MgSb2O5 (space group Cmcm)
functional: MACE-MPA-0 (machine-learned potential)
unit cell volume: 461.3 Å³
number of atoms in the cell: 32

trigonal Ca2PdAu3In2 (space group P3m1)
functional: DFT-r2SCAN
unit cell volume (Z = 1): 174.4 Å³

gamma-MoNi3
functional: SCAN
unit cell volume: 91.28 Å³
number of formula units Z: 2
volume per atom: 11.41 Å³

Ni4Al (space group I4/m)
functional: DFT-PBEsol
unit cell volume (Z = 2): 108.1 Å³
volume per atom: 10.81 Å³

NaInI4 (space group P3m1)
functional: LDA+SOC
unit cell volume: 198.0 Å³
number of atoms in the cell: 6
volume per atom: 32.99 Å³

orthorhombic ZrTi3N4 (space group Cmmm)
functional: DFT-r2SCAN
unit cell volume: 162.7 Å³
number of formula units Z: 2
volume per atom: 10.17 Å³

tetragonal Y2MnGaC (space group P4/mmm)
functional: DFT-r2SCAN
unit cell volume: 95.70 Å³
number of formula units Z: 1

Ba2PbSn3O9 (space group P4/mmm)
functional: MACE-MPA-0 (machine-learned potential)
unit cell volume (15 atoms): 216.6 Å³
volume per atom: 14.44 Å³

HfPd4Ga3 (space group R-3m)
functional: PET-OMAD-S (machine-learned potential)
unit cell volume (hexagonal axes, 24 atoms): 364.5 Å³
volume per atom: 15.19 Å³

SnSi3C4 (space group R3m)
functional: GFN1-xTB (tight binding)
unit cell volume (hexagonal axes, 24 atoms): 281.3 Å³

cubic W3Ru (space group Fm-3m)
functional: PET-OMAD-S (machine-learned potential)
unit cell volume: 243.6 Å³
number of formula units Z: 4

hexagonal Ti6Ga2P (space group P-62m)
functional: DFT-r2SCAN
unit cell volume: 142.9 Å³
number of formula units Z: 1
volume per atom: 15.88 Å³

orthorhombic Mg2SeS (space group Pmmn)
functional: SCAN
unit cell volume: 180.6 Å³
number of formula units Z: 2
volume per atom: 22.58 Å³

monoclinic K5AuIBr3 (space group Cm)
functional: DFT-PBEsol
unit cell volume (Z = 2): 738.4 Å³
volume per atom: 36.92 Å³

hexagonal SnMoTe4 (space group P-6m2)
functional: rev-vdW-DF2
unit cell volume (Z = 1): 167.9 Å³
volume per atom: 27.98 Å³

tetragonal TiIrRhSn (space group I-4m2)
functional: HISS
unit cell volume (Z = 2): 122.1 Å³

tetragonal GdAu3O6 (space group I4_1/a)
functional: DFT-HSE06
unit cell volume: 1109 Å³
number of formula units Z: 8
volume per atom: 13.86 Å³

hexagonal Sr2Hg2PAs (space group P-6m2)
functional: vdW-DF-C09
unit cell volume: 151.0 Å³
number of formula units Z: 1
volume per atom: 25.16 Å³

ReRu2Si (space group Fm-3m)
functional: PET-OMat-S (machine-learned potential)
unit cell volume (Z = 4): 222.9 Å³
volume per atom: 13.93 Å³

rhombohedral LaCuO3
functional: MACE-MPA-0 (machine-learned potential)
unit cell volume (hexagonal axes): 355.1 Å³
number of atoms in the cell: 30

tetragonal Ti2IrAg (space group P4/mmm)
functional: rMS-RPBEl
unit cell volume (4 atoms): 63.45 Å³

orthorhombic In5As3S3 (space group Pmm2)
functional: HSEsol
unit cell volume (11 atoms): 305.8 Å³

orthorhombic Ca3ScNBi2 (space group Immm)
functional: DFT-r2SCAN
unit cell volume: 352.6 Å³
number of formula units Z: 2

rhombohedral SrW6S8 (space group R-3)
functional: DFT-r2SCAN
unit cell volume (hexagonal axes): 866.7 Å³
number of atoms in the cell: 45